Computed values

compound & symmetry & case & theory & remark & result \\
\hline
a-La2O3 & - & nickel substitutional on lanthanum (Ni(La)) & HSE & this method missed its lab check; a learned potential made the glass; often inside a band & site-to-site standard deviation of the vertical transition level (-1 → -2) relative to the valence band maximum 0.53 eV \\
monoclinic Sn4As6P & Cc & - & r²SCAN+rVV10 & - & Sn 5s orbital occupancy per atom 1.5; Sn 5s-band center vs. E_F (occupied states) -7.52 eV; Sn 5p orbital occupancy per atom 2.2; Sn 5p-band center vs. E_F (occupied states) -4.31 eV; As 4s orbital occupancy per atom 1.7; As 4s-band center vs. E_F (occupied states) -10.98 eV \\
triclinic Sr6Ta2O11 & P1 & - & r²SCAN & signs depend on the cell's orientation & piezoelectric matrix element d21 (strain-charge form) 0.7 pC/N; piezoelectric matrix element d22 (strain-charge form) -1.5 pC/N; piezoelectric matrix element d23 (strain-charge form) 0.6 pC/N; piezoelectric matrix element d24 (strain-charge form) 0.0 pC/N; piezoelectric matrix element d25 (strain-charge form) -1.8 pC/N; piezoelectric matrix element d26 (strain-charge form) -0.5 pC/N \\
tetragonal BaSnTe2F & P4/nmm & 119Sn Mössbauer spectrum & r²SCAN+rVV10 & - & isomer shift (IS) at the Sn site relative to CaSnO3 or SnO2 2.75 mm/s; electric quadrupole splitting at the tin nucleus 1.31 mm/s; electric field gradient V_zz at Sn -15.8 ×10²¹ V/m²; EFG asymmetry parameter η at the Sn site 0.00 \\
orthorhombic MgCo2B6 & Immm & - & r²SCAN & - & bare intraband plasma frequency ħω_p 1.71 eV; minimum unscreened plasma energy over polarizations 1.30 eV; lowest plasmon frequency 22.64 eV; LSPR quality factor −ε′/ε″ (λ = 633 nm) 0.07; total solar absorptance of an opaque surface 50 %; daylight transmission at 10 nm thickness 31 % \\
triclinic CrHf2O6 & P-1 & - & r²SCAN+U & without scattering by spins & κ_L along a at 300 K (BTE, r2SCAN+U) 14.87 W m⁻¹ K⁻¹; b-axis lattice thermal conductivity κ_l at T = 300 K from Boltzmann transport theory at the r²SCAN+U level 11.26 W m⁻¹ K⁻¹; c-axis lattice thermal conductivity at 300 K from the Boltzmann transport equation with r2SCAN+U 11.39 W m⁻¹ K⁻¹; maximum directional κ_L at 300 K from the r2SCAN+U phonon Boltzmann transport equation 15.12 W m⁻¹ K⁻¹; average lattice thermal conductivity of the isotopically pure crystal at 300 K (BTE, r2SCAN+U) 12.28 W m⁻¹ K⁻¹ \\
amorphous Si71Ca29 oxynitride with 66% N & - & - & r²SCAN+rVV10 & a learned potential made the glass & density d 2.92 g/cm³ \\
Ti2AlC MAX phase & P6_3/mmc & - & vdW-DF-cx & the same as without the splitting, since it is a metal in vdW-DF-cx & highest phonon frequency as q → 0 including the nonanalytic term 659 cm-1 \\
Zn3Se2Te & P3m1 & - & Stillinger-Weber (force field) & - & average volume per atom 24.7 Å3/atom \\
yttrium aluminum garnet (Y3Al5O12) & - & tantalum substitutional on yttrium (Ta(Y)) & r²SCAN with HSE06 band edges & - & ZPL for capture of a valence-band hole (initial charge state +1) 3.56 eV; relaxation energy for hole capture in charge state +1 0.90 eV; average phonon energy for hole capture in charge state +1 78 meV; lower bound on the Huang–Rhys factor S for hole capture in charge state +1 11.6; classical hole capture barrier (q = +1) 1.96 eV; peak emission energy E_em for hole capture at charge +1 (if radiative) 2.66 eV \\
orthorhombic Ca3Ni2Si3 & Cmcm & - & r²SCAN & - & volume-normalized absorption cross section of a small nanosphere in water (400–700 nm) 24 μm²/μm³; volume-normalized absorption cross section of a small nanosphere in water (700–1350 nm) 7.7 μm²/μm³ \\
triclinic BaCoGaN2 & P1 & - & r²SCAN & - & average volume per atom 17.1 Å3/atom \\